Crystal; Symmetry; Theory; Remark; Total magnetic moment [μB per formula unit]
TiRh2Cu; P4/mmm, no. 123; r²SCAN; -; 0.00
Li2GeSiO5; Cm, no. 8; r²SCAN; -; 0.00
MnRh2Al3; P4/mmm, no. 123; AM05; -; 1.60
In31Sn8SbS32; R3, no. 146; HSEsol; -; 0.00
Fr2Pu2O7; C2/m, no. 12; r2SCAN+U; -; 0.00
VOCl2; C2/m; rev-vdW-DF2; "doubtful: it relaxed to a cell whose proportions differ from the given one's by over 8%; another spin order may be lower"; 1.0
ScMgCo4B4; P4/mmm, no. 123; r²SCAN; -; 0.00
MnPbSTe; R3m, no. 160; GGA-PBEsol; not the ground state; 5.0